Calculated properties

In8Ga3AlAs12 (I-4); HSE; unit cell volume: 1271 Å³; number of atoms in the cell: 48
Y6Al2O (Fm-3m); MACE-MPA-0 (machine-learned potential); unit cell volume: 891.3 Å³; number of formula units Z: 4